Computed values

r²SCAN+U shifted to the HSE06 gap run on NaCrF4 (No. 14) finished: principal refractive index at 589 nm (axis inclined 9° to c) = 1.47, refractive index at 589 nm nearly normal to the bc plane = 1.50, b-axis refractive index at 589 nm = 1.50
r²SCAN run on IrCuSn2 (No. 164) finished: N_5d(EF) of Ir in states/(eV·Ir atom) = 0.48, N_3d(EF) of Cu in states/(eV·Cu atom) = 0.13, N_5s(EF) of Sn in states/(eV·Sn atom) = 0.055, N_5p(EF) of Sn in states/(eV·Sn atom) = 0.43
r²SCAN+rVV10 run on tetragonal GeO2 (100) on a CuPN2 (101) substrate finished: work of separation = 1.20 J m⁻², smallest cross-interface atomic separation = 1.86 angstrom, interface dipole Δ = 1.40 eV
r²SCAN+rVV10 run on C11H19ClNNbOSi (No. 2) finished: VB1–VB2 splitting = 0.05 eV
r²SCAN run on CaSc2Ni3 (No. 123) finished: average volume per atom = 16.9 Å^3/atom
MS0 run on CaYSe2 (P4/mmm) finished: DOS near EF (about ±0.2 eV) = 0.306 states/eV per atom, average Fermi velocity = 7.664 10⁵ m/s, relative total energy (R-3m phase taken as zero) = 4.44 meV atom⁻¹
r²SCAN+rVV10 run on La3Sb2Te (No. 71), Mössbauer signal from 121Sb nuclei finished: isomer shift (IS) at the Sb site relative to InSb = 1.14 mm/s, quadrupole coupling eQV_zz at the Sb site = -0.50 mm/s, Vzz at the Sb nucleus = 1.14 ×10²¹ V/m², EFG asymmetry parameter η at the Sb site = 0.84
ensemble Monte Carlo (on r²SCAN's valleys corrected by HSE06) run on Zn2BeS3 (No. 115), bands: hse06, direction: fastest, kelvin: 300, field: 100, length: 50 finished: longitudinal electron mobility (∥ E, Monte Carlo) = 320 cm²/Vs
HSE run on CdBeS2 (No. 33), S_Cd finished: (-1/-2) double acceptor level above the valence band = 2.12 eV, (-1/-2) double acceptor level below the conduction band = 1.48 eV
r²SCAN+rVV10 run on 1L WSSe (Se side down) supported on Cu (100) finished: unrelaxed interfacial cleavage energy = 0.836 J m⁻², interlayer distance = 2.48 angstrom, WF of the contact = 4.66 eV, ΔE_vac on adding the sheet = 0.196 eV
r²SCAN run on NiCu3 (No. 225) finished: average volume per atom = 11.2 Å^3/atom
r²SCAN run on Ti6RhGa (No. 123), neutral V_Ga, in the gallium-rich limit finished: ΔEf = 3.93 eV
r²SCAN+rVV10 run on InIrCl6 (C2) finished: computed direct band gap = 2.56 eV, computed band gap in the presence of spin-orbit coupling = 2.43 eV
HSE run on BaMnP2O7 (P-1) (remark: doubtful: two programs disagree under PBEsol) finished: b-axis lattice constant = 7.350 angstrom
r²SCAN+U run on K2TlUBr8 (No. 10) finished: magnetic moment = 0.00 μ_B/atom
r²SCAN run on Y3RhPt2AlSn2 (No. 38) finished: mean Bader charge on yttrium atoms = 1.73 e, mean Bader charge on rhodium atoms = -1.87 e, mean Bader charge on platinum atoms = -2.12 e, mean Bader charge on aluminum atoms = 1.26 e, mean Bader charge on tin atoms = -0.17 e
GGA-PBEsol run on La2Au2Ga (No. 127) finished: B0 = 76 GPa
r²SCAN+rVV10 with HSE06 band edges run on C16H17N3O4 (P-1), Cl on O's site, site 2i at 0.47 0.39 0.68, in equilibrium with the phases into which the crystal would decompose (remark: further charges may be stable) finished: defect formation energy with EF halfway between the VBM and CBM = 1.51 eV
r²SCAN run on CaNbB4 (P6/mmm) (remark: metallic, and in good metals electrons carry most of the heat) finished: electronic thermal conductivity from the Wiedemann–Franz law at 300 K = 36 W m⁻¹ K⁻¹, ratio of bulk to shear moduli (K/G) = 1.01, longitudinal elastic wave velocity (vl) = 9.79 km s⁻¹, transverse sound velocity = 6.39 km s⁻¹, average sound speed v_avg = 7.01 km s⁻¹, T_Debye = 954 K, lower limit of lattice thermal conductivity = 2.6 W m⁻¹ K⁻¹
PET-OMAD-S (machine-learned potential) run on Ta2Nb9 (No. 12), ε_[001] = +4.5%, uniaxial finished: average volume per atom = 17.7 Å^3/atom
HSE run on RuIrCo3, thin (010)-oriented layer, thickness t ≈ 7 Å (ordered-cell indices) finished: magnetic moment = 1.75 μ_B/atom
r²SCAN+U run on K2NiF6 (No. 225) finished: mean Bader charge on potassium atoms = 0.91 e, mean Bader charge on nickel atoms = 1.86 e, mean Bader charge on fluorine atoms = -0.61 e
r²SCAN run on Ca2Mg3Rh (R-3m) finished: volume-normalized absorption cross section of a small nanosphere in water (400–700 nm) = 22 μm²/μm³, volume-normalized absorption cross section of a small nanosphere in water (700–1350 nm) = 5.6 μm²/μm³
r²SCAN+rVV10 run on KPdPS4 (No. 136), T = 300 K finished: 50% quantile of the κL-weighted phonon frequency distribution for a 100 nm grain size = 80 cm⁻¹, 90% quantile of the κL-weighted phonon frequency distribution for a 100 nm grain size = 237 cm⁻¹